Computed values

compound & symmetry & system & theory & remark & result \\
\hline
orthorhombic CaPd$_{2}$Al$_{5}$ intermetallic & Immm, orthorhombic & - & r²SCAN & - & average Bader charge of Ca 1.41 e; average Bader charge of Pd -3.54 e; average Bader charge of Al 1.13 e \\
Ba2Ga3Al5 & Ibam & - & r²SCAN & - & n(Al 3p) per atom summed over filled states 2.2; Al 3p-band center vs. E$_{F}$ (occupied states) -3.26 eV \\
Fe5CoGa2 & Pbam & - & r2SCAN + spin-orbit coupling & - & MAE/V 0.13 MJ/m³; magnetocrystalline anisotropy energy 0.013 meV per magnetic atom; magnetic hardness parameter 0.24; upper limit of the energy product 238 kJ/m³; spin contribution to the magnetization 1.73 T \\
monoclinic Sc$_{6}$P$_{2}$S & P2$_{1}$/c, monoclinic & - & r²SCAN & - & average interband dielectric loss factor ε″ over the 800–2500 nm band 23 \\
monolayer SnS on Sc(0001) & - & - & r2SCAN+rVV10 with HSE06 band edges & the sheet didn't stay whole; this method failed a lab check: a barrier's change between two contacts, against spectra & Schottky barrier Φ$_{n}$ 0.942 eV; Schottky barrier Φ$_{p}$ 1.20 eV \\
tetragonal strontium gallium oxide (Sr$_{3}$Ga$_{2}$O$_{6}$) & I4/mmm, tetragonal & V$_{Sr}$, at (0, 0, 0.18), Wyckoff 4e, for the growth condition that minimizes the defect's E$_{f}$ & r2SCAN with HSE06 band edges & further charges may be stable & E$_{form}$ (E$_{F}$ at midgap) 2.41 eV \\
trigonal Ca$_{2}$PH & P$\bar{3}$m1, trigonal & - & HSE06 & without LO-TO splitting & highest optical phonon frequency at Γ 552 cm-1 \\
monoclinic Sr$_{3}$Au$_{2}$In$_{4}$ intermetallic & C2/m, monoclinic & - & r²SCAN & - & Fermi-level density of states 0.46 per eV per atom \\
rhombohedral Cr$_{2}$CAs & R$\bar{3}$m, rhombohedral & double counting: fixed, bands: r2scan, kelvin: 600 & r2SCAN+DMFT at 600 K with a fixed double counting & - & relative DMFT spectral weight of the magnetic ions at the poorer gap edge (taken as 0 for no gap or a gap set by a wide band) 0.00 % \\
rhombohedral cesium molybdenum chloride (CsMoCl$_{6}$) & R3m, rhombohedral & - & HSE06 & - & largest magnitude of the magnetisation integrated over one Mo-centred atomic sphere 0.70 Bohr magnetons \\
orthorhombic scandium ruthenium silicide (Sc$_{6}$Ru$_{5}$Si) & Cmmm, orthorhombic & - & r²SCAN & - & λ 0.23; relative contribution of the three lowest phonon branches to λ 24 %; superconducting T$_{c}$ 0.00 K; superconducting critical temperature T$_{c}$ (anisotropic calculation) 0.00 K; electronic specific heat coefficient γ including electron-phonon enhancement 17 mJ/(K² mol of formula units); density of states at the Fermi level for both spins 0.49 per eV per atom \\
NiW2Se4Cl2 & P-3m1 & - & r2SCAN+rVV10 & the magnetic order is undecided & highest magnetic moment on any atom 1.57 Bohr magnetons; J$_{s}$ 0.13 T; E(lowest non-FM order) − E(FM) 0.0 meV per magnetic atom \\
cubic MnNi$_{7}$ intermetallic & Im$\bar{3}$m, cubic & - & MEAM (force field) & - & wavenumber of the lowest-lying optical phonon at the Brillouin zone centre (negative if imaginary) -115.4 cm-1 \\
tetragonal vanadium sulfide (VS$_{2}$) & I$\bar{4}$m2, tetragonal & (001) facet & r2SCAN+rVV10 & - & work function 5.7 eV \\
LiPa5S8 & C2 & - & r²SCAN & - & formation enthalpy -1.8 eV atom⁻¹ \\
tetragonal yttrium titanium germanide (Y$_{2}$TiGe$_{2}$) & P4/mbm, tetragonal & - & r²SCAN & - & plasma frequency 1.40 eV; root-mean-square Fermi velocity 2.13 ×10⁵ m/s; interconnect figure of merit ρλ 58.1 ×10⁻¹⁶ Ω m²; minimum plasma frequency 1.26 eV; plasma frequency along the direction where it is highest 1.47 eV; best-axis ρλ 52.9 ×10⁻¹⁶ Ω m² \\